Simulation summary

hexagonal Bi₂S₃ in P6₃mc, no. 186; r2SCAN+D4; magnetic moment per formula unit: 0.00 μB
tetragonal VSiC₂ in P4̄m2, no. 115; LDA; magnetic moment per formula unit: 0.28 μB
monoclinic K₅Hg₂Te₅ in C2/m, no. 12; r2SCAN+rVV10; magnetic moment per formula unit: 0.00 μB
Ca3Hg in Pnma; r2SCAN+rVV10 (remark: the magnetic order is undecided); magnetic moment per formula unit: 0.0 μB
Zr3Ir6Fe2Co in C2/m; vdW-DF-cx (remark: another spin order may be lower); magnetic moment per formula unit: 3.91 μB
cubic Pa₄Ru₇As₆ in Im3̄m, no. 229; r²SCAN; magnetic moment per formula unit: 0.00 μB
RbNa2AgF8 in P-1; r²SCAN; magnetic moment per formula unit: 0.00 μB
monoclinic K₂Ag₂GeSe₄ in P2/c, no. 13; r2SCAN+rVV10; magnetic moment per formula unit: 0.00 μB
LaScPt2Ge2 in P-3m1; r²SCAN; magnetic moment per formula unit: 0.00 μB
orthorhombic VMn₂Co₃Ge₂P in Amm2, no. 38; r²SCAN; magnetic moment per formula unit: 11.13 μB
SrFe2HfO6 in R3; mBJ; magnetic moment per formula unit: 0.00 μB
CaSi2B2O8 in Pnma; r²SCAN; magnetic moment per formula unit: 0.00 μB
cubic HfZr₃C₂ in P4₃32, no. 212; r²SCAN; magnetic moment per formula unit: 0.00 μB
tetragonal Y₃UN₄ in I4/mmm, no. 139; r²SCAN; magnetic moment per formula unit: 1.81 μB
orthorhombic CsAlCrO₄ in Imm2, no. 44; PBE+U; magnetic moment per formula unit: 0.00 μB
monoclinic ZnCo₃Fe₇GeO₁₆ in Cm, no. 8; r2SCAN+U; magnetic moment per formula unit: 31.00 μB
trigonal MnSeTe in P3m1, no. 156; PBEsol; magnetic moment per formula unit: 3.07 μB
Ca2MnO3 in P-3m1; r2SCAN+U; magnetic moment per formula unit: 0.00 μB
hexagonal ScPt₂B in P6₂22, no. 180; PBE; magnetic moment per formula unit: 0.00 μB
trigonal Ba₂AuBO₃ in P3̄m1, no. 164; r2SCAN+rVV10; magnetic moment per formula unit: 0.00 μB
rhombohedral Pd₃Ag₂ in R3̄m, no. 166; r²SCAN (remark: the magnetic order is undecided); magnetic moment per formula unit: 0.68 μB
tetragonal LiNiCoF₆ in P4₂nm, no. 102; r2SCAN+U; magnetic moment per formula unit: 0.00 μB
orthorhombic RuCoNi₂ in Imm2, no. 44; PBEsol (remark: another spin order may be lower); magnetic moment per formula unit: 3.10 μB
Sr2Co5B4 in Fmmm; r²SCAN; magnetic moment per formula unit: 0.39 μB